Simulation summary

| crystal | symmetry | method | remark | result |
|---|---|---|---|---|
| trigonal ReNb2ZrS8 | P3m1, #156 | optPBE-vdW | doubtful | cell volume V (Z = 1) 247.3 Å³ |
| chalcopyrite copper indium sulfide | - | r2SCAN meta-GGA | - | unit cell volume 339.3 Å³; number of atoms in the cell 16 |
| Sr2Mg4Pt2SnPb | Amm2 | r2SCAN+SOC | - | unit cell volume (20 atoms) 497.6 Å³; volume per atom 24.88 Å³ |
| Co2Rh2NiAg | Amm2 | SevenNet-0 (machine-learned potential) | - | unit cell volume 161.1 Å³; number of atoms in the cell 12; volume per atom 13.42 Å³ |
| cubic Sn4Ga3Eu3 | I-43d, #220 | PBE+U | - | unit cell volume (Z = 4) 1090 Å³ |
| tetragonal PbTb2Te | I41/amd, #141 | r2SCANh | - | unit cell volume 486.6 Å³; number of atoms in the cell 16 |
| tetragonal BiPr4Te3 | I4/mmm, #139 | r2SCAN+rVV10 | - | unit cell volume (16 atoms) 530.6 Å³ |
| tetragonal Al2In2NAs3 | P-4m2, #115 | GFN1-xTB (tight binding) | - | unit cell volume 167.4 Å³; number of atoms in the cell 8; volume per atom 20.93 Å³ |
| TiTa2Nb6 | P-31m | DFT (PBEsol) | - | unit cell volume (9 atoms) 156.2 Å³; volume per atom 17.36 Å³ |
| monoclinic Ni7PtSi8 | Cm, #8 | GFN1-xTB (tight binding) | doubtful: it relaxed to a cell whose proportions differ from the given one's by over 8% | unit cell volume 455.8 Å³; number of formula units Z 2 |
| orthorhombic CoRhMoTa | Fmmm, #69 | PET-OMat-S (machine-learned potential) | - | volume of the conventional unit cell 462.7 Å³; number of formula units Z 8; volume per atom 14.46 Å³ |
| LaAlF6 | Fm-3m | LAK | - | conventional cell volume (32 atoms) 571.5 Å³ |
| fully lithiated graphite (LiC6) | - | DFT (PBEsol) | - | volume of the unit cell 58.75 Å³; number of atoms in the cell 7 |
| monoclinic Ni3Zn2O8 | C2/m, #12 | r2SCAN+U | - | unit cell volume (26 atoms) 251.9 Å³ |
| monoclinic Sc6GeS3 | P21/m, #11 | r2SCAN meta-GGA | - | volume of the unit cell (20 atoms) 396.6 Å³; volume per atom 19.83 Å³ |
| layered perovskite TiLaNaO4 | - | r2SCAN meta-GGA | - | cell volume V 186.5 Å³; number of atoms in the cell 14 |